Computed values

| Crystal | Space group | Case | Theory | Density of electronic states g(E) within roughly 0.2 eV on either side of the Fermi level [states/eV per atom] | ⟨v_F⟩ [10⁵ m/s] | Degree of spin polarisation around E_F [%] | Maximum atom-resolved spin moment [Bohr magnetons] | Energy difference ΔE with respect to the unstrained lattice [meV atom⁻¹] | Stress along the uniaxial loading direction (positive for tension) [GPa] |
|---|---|---|---|---|---|---|---|---|---|
| rhombohedral USn | R-3m | +0.8% strain applied along the [0001] axis | GGA-PBEsol | 2.180 | 2.380 | 55.72 | 1.759 | 0.819 | 1.500 |